Simulation summary

compound, symmetry, theory, remark, result
Y3Co4, C2/m, DFT-r2SCAN, -, volume of the unit cell 275.1 Å³; number of formula units Z 2
AlMoTiC, "P63mc, hexagonal", DFT-PBEsol, -, volume of the conventional unit cell (Z = 2) 105.4 Å³
Pd4GeSi3, "Pm, monoclinic", DFT-PBE, -, volume of the conventional unit cell (8 atoms) 123.5 Å³
InCaBr6, "Fm-3m, cubic", DFT-r2SCAN, -, volume of the unit cell 1352 Å³; number of atoms in the cell 32; volume per atom 42.25 Å³
AlInCl4, "P21/c, monoclinic", DFT-r2SCAN, -, unit-cell volume 715.9 Å³; number of formula units Z 4; volume per atom 29.83 Å³
Ti6InGaN2, Fm-3m, PET-OMAD-S (machine-learned potential), -, volume of the unit cell 554.7 Å³; number of atoms in the cell 40
Pb2Se3, "C2/c, monoclinic", DFT-r2SCAN, doubtful: it relaxed to a cell whose proportions differ from the given one's by over 8%, unit cell volume (20 atoms) 580.6 Å³
Ga3LaSr, "Cmcm, orthorhombic", r2SCAN+rVV10, -, cell volume V (20 atoms) 524.8 Å³
PbSnO3, R3c, DFT-PBEsol, -, "unit cell volume (hexagonal axes, 30 atoms) 408.6 Å³"
WLuBa2O6, "C2/m, monoclinic", MS-B86bl, -, unit-cell volume 294.6 Å³; number of formula units Z 2
AgSbTe2, R-3m, r2SCAN+rVV10, -, volume of the unit cell (hexagonal axes) 333.6 Å³; number of atoms in the cell 12; volume per atom 27.80 Å³
FeGa, Pnma, DFT-r2SCAN, -, unit cell volume 104.2 Å³; number of formula units Z 4
AuBiSrSe3, "P21/m, monoclinic", r2SCAN+rVV10, -, unit cell volume (12 atoms) 311.3 Å³; volume per atom 25.94 Å³
V2SrP4O14, "P-1, triclinic", PBE+U, -, unit cell volume (21 atoms) 272.8 Å³
IrCaNaH6, "P4/nmm, tetragonal", DFT-r2SCAN, -, cell volume V 190.0 Å³; number of atoms in the cell 18
MoWS4, "P-6m2, hexagonal", rev-vdW-DF2, -, unit-cell volume 107.3 Å³; number of atoms in the cell 6; volume per atom 17.89 Å³
alpha-calcium tetraborate, -, RPBE, -, volume of the unit cell (Z = 8) 1032 Å³
Y2SiTe, C2/m, HSE12, -, volume of the conventional unit cell 215.8 Å³; number of atoms in the cell 8
tantalum phosphide, "I41md, tetragonal", MACE-MPA-0 (machine-learned potential), -, unit cell volume 124.0 Å³; number of atoms in the cell 8; volume per atom 15.50 Å³
thortveitite (Sc2Si2O7), C2/m, DFT-PBE, -, unit-cell volume 259.4 Å³; number of atoms in the cell 22
YSc2Rh9, R-3m, DFT-r2SCAN, -, "unit-cell volume (hexagonal axes, Z = 3) 589.3 Å³"
FeNa2NS, "I212121, orthorhombic", DFT-r2SCAN, -, unit-cell volume 324.4 Å³; number of formula units Z 4; volume per atom 16.22 Å³
zincblende aluminum arsenide, -, GFN1-xTB (tight binding), -, volume of the conventional unit cell 173.5 Å³; number of atoms in the cell 8
Nb2Mg4O9, "P-3c1, trigonal", DFT-HSE06, -, cell volume V (Z = 2) 321.6 Å³
Zn5STe4, "I-4, tetragonal", SevenNet-0 (machine-learned potential), -, cell volume 550.1 Å³; number of formula units Z 2
BaCa3Te4, P4/mmm, DFT-r2SCAN, -, cell volume 286.0 Å³; number of atoms in the cell 8; volume per atom 35.76 Å³
anti-CdI2-type tantalum hemicarbide, -, SevenNet-l3i5 (machine-learned potential), -, unit cell volume (3 atoms) 42.10 Å³
inverse spinel NFO, "Imma, orthorhombic", DFT-HSE06, -, volume of the unit cell 289.5 Å³; number of formula units Z 4
Ni3Co2Fe, "C2/m, monoclinic", DFT-PBEsol, -, conventional cell volume (12 atoms) 126.5 Å³
MoTiBC, "Cmcm, orthorhombic", DFT-PBE, -, unit cell volume (16 atoms) 167.0 Å³
HfRuN2, P4/mmm, PET-OMat-S (machine-learned potential), -, cell volume (Z = 1) 43.29 Å³
ReW2Ba2CsO12, "P-1, triclinic", DFT-r2SCAN, -, volume of the conventional unit cell 1295 Å³; number of atoms in the cell 72